Simulation summary

With r2SCAN+rVV10, we obtain for monoclinic HgGe4Br8 (C2/m, monoclinic) an average Hg Bader charge of 0.01 e, an average Ge Bader charge of 1.00 e and an average Br Bader charge of -0.50 e.
Calculations on NaNiUS3 (Cmcm) with DFT (r2SCAN) yield an average Na Bader charge of 0.89 e, an average Ni Bader charge of 0.37 e, an average U Bader charge of 2.02 e and an average S Bader charge of -1.09 e.
Calculations on triclinic Li4V2(HPO4)3(PO4) (P1, triclinic) with r2SCAN+U yield an average Li Bader charge of 0.91 e, an average V Bader charge of 1.86 e, an average H Bader charge of 0.65 e, an average P Bader charge of 3.88 e and an average O Bader charge of -1.55 e.
Calculations on rhombohedral Ba3Sb2 (tribarium diantimonide) (R-3c, rhombohedral) with r2SCAN+rVV10 yield an average Ba Bader charge of 1.30 e and an average Sb Bader charge of -1.95 e.
Calculations on cubic U4Tc7Si6 (Im-3m, cubic) with DFT (r2SCAN) yield an average U Bader charge of 1.35 e, an average Tc Bader charge of -0.40 e and an average Si Bader charge of -0.43 e.
With DFT (r2SCAN), we obtain for orthorhombic Sc5Hf5Si6 (Amm2, orthorhombic) an average Sc Bader charge of 1.42 e, an average Hf Bader charge of 0.99 e and an average Si Bader charge of -2.01 e.
Calculations on monoclinic Zr4Fe2In5 (P2/m, monoclinic) with DFT (r2SCAN) yield an average Zr Bader charge of 1.27 e, an average Fe Bader charge of -1.18 e and an average In Bader charge of -0.54 e.
Calculations on Sc4PS3 (I4/mmm) with DFT (r2SCAN) yield an average Sc Bader charge of 1.66 e, an average P Bader charge of -1.94 e and an average S Bader charge of -1.56 e.
With r2SCAN+U, we obtain for ZnVAs2O7 (P21/c) an average Zn Bader charge of 1.42 e, an average V Bader charge of 2.18 e, an average As Bader charge of 2.36 e and an average O Bader charge of -1.19 e.
With DFT (r2SCAN), we obtain for tetragonal YCo2Ga2 (P4/nmm, tetragonal) an average Y Bader charge of 1.75 e, an average Co Bader charge of -0.63 e and an average Ga Bader charge of -0.25 e.
With DFT (r2SCAN), we obtain for ScTiGe4 (Amm2) an average Sc Bader charge of 1.49 e, an average Ti Bader charge of 1.32 e and an average Ge Bader charge of -0.70 e.
With r2SCAN+rVV10, we obtain for rhombohedral Lu2SnAt2 (R-3m, rhombohedral) an average Lu Bader charge of 1.67 e, an average Sn Bader charge of -2.00 e and an average At Bader charge of -0.67 e.
Calculations on ScIr2Si4 (Pnma) with DFT (r2SCAN) yield an average Sc Bader charge of 1.57 e, an average Ir Bader charge of -2.35 e and an average Si Bader charge of 0.78 e.
Calculations on MnCrS4 (C2/m) with r2SCAN+rVV10 yield an average Mn Bader charge of 1.32 e, an average Cr Bader charge of 1.38 e and an average S Bader charge of -0.67 e.
Calculations on triclinic NaRh2(P2O7)2 (P-1, triclinic) with DFT (r2SCAN) yield an average Na Bader charge of 0.92 e, an average Rh Bader charge of 1.70 e, an average P Bader charge of 3.88 e and an average O Bader charge of -1.42 e.
With DFT (r2SCAN), we obtain for tetragonal Y2MgPt4Si3 (P-4m2, tetragonal) an average Y Bader charge of 1.83 e, an average Mg Bader charge of 1.58 e, an average Pt Bader charge of -1.85 e and an average Si Bader charge of 0.72 e.
With DFT (r2SCAN), we obtain for monoclinic Ag2Ga4Al3 (C2/m, monoclinic) an average Ag Bader charge of -0.62 e, an average Ga Bader charge of -0.34 e and an average Al Bader charge of 0.87 e.
Calculations on hexagonal CaCr2Al9 (P6/mmm, hexagonal) with DFT (r2SCAN) yield an average Ca Bader charge of 1.22 e, an average Cr Bader charge of -1.09 e and an average Al Bader charge of 0.11 e.
Calculations on PbCe4S8 (C2/m) with r2SCAN+rVV10 yield an average Pb Bader charge of 1.14 e, an average Ce Bader charge of 1.96 e and an average S Bader charge of -1.12 e.
With r2SCAN+U, we obtain for cubic Cd2Fe2O7 (Fd-3m, cubic) an average Cd Bader charge of 1.38 e, an average Fe Bader charge of 2.02 e and an average O Bader charge of -0.97 e.
Calculations on orthorhombic HfAl2Si (Cmcm, orthorhombic) with DFT (r2SCAN) yield an average Hf Bader charge of 1.20 e, an average Al Bader charge of 0.87 e and an average Si Bader charge of -2.93 e.
Calculations on tetragonal Nb2Ni2Rh (P4/mbm, tetragonal) with DFT (r2SCAN) yield an average Nb Bader charge of 1.33 e, an average Ni Bader charge of -0.89 e and an average Rh Bader charge of -0.86 e.
Calculations on Zr2CSe (R-3m) with DFT (r2SCAN) yield an average Zr Bader charge of 1.77 e, an average C Bader charge of -2.24 e and an average Se Bader charge of -1.30 e.
Calculations on Pu2H2Br3Cl (P3m1) with r2SCAN+rVV10 yield an average Pu Bader charge of 1.85 e, an average H Bader charge of -0.57 e, an average Br Bader charge of -0.63 e and an average Cl Bader charge of -0.69 e.
Calculations on monoclinic YMg5Au6 (P2/m, monoclinic) with DFT (r2SCAN) yield an average Y Bader charge of 1.76 e, an average Mg Bader charge of 1.61 e and an average Au Bader charge of -1.63 e.
Calculations on rhombohedral Sr3PbNiO6 (R-3c, rhombohedral) with r2SCAN+U yield an average Sr Bader charge of 1.59 e, an average Pb Bader charge of 1.91 e, an average Ni Bader charge of 1.22 e and an average O Bader charge of -1.32 e.
Calculations on tetragonal Sr2Ir3PtSb4 (P-4m2, tetragonal) with DFT (r2SCAN) yield an average Sr Bader charge of 1.43 e, an average Ir Bader charge of -1.14 e, an average Pt Bader charge of -0.89 e and an average Sb Bader charge of 0.36 e.
Calculations on trigonal Li2PoBr6 (P-31m, trigonal) with r2SCAN+rVV10 yield an average Li Bader charge of 0.91 e, an average Po Bader charge of 1.65 e and an average Br Bader charge of -0.58 e.
With DFT (r2SCAN), we obtain for Sc2(CO3)3 (I213) an average Sc Bader charge of 2.19 e, an average C Bader charge of 2.40 e and an average O Bader charge of -1.29 e.
With r2SCAN+rVV10, we obtain for triclinic C12H32Br2CoO10 (P-1, triclinic) an average Co Bader charge of 1.37 e, an average H Bader charge of 0.19 e, an average C Bader charge of 0.47 e, an average O Bader charge of -1.18 e and an average Br Bader charge of -0.71 e.
Calculations on monoclinic Li2CeMgSe4 (P2/m, monoclinic) with DFT (r2SCAN) yield an average Li Bader charge of 0.91 e, an average Ce Bader charge of 1.85 e, an average Mg Bader charge of 1.68 e and an average Se Bader charge of -1.34 e.
With DFT (r2SCAN), we obtain for SrF3 (Cmcm) an average Sr Bader charge of 1.74 e and an average F Bader charge of -0.58 e.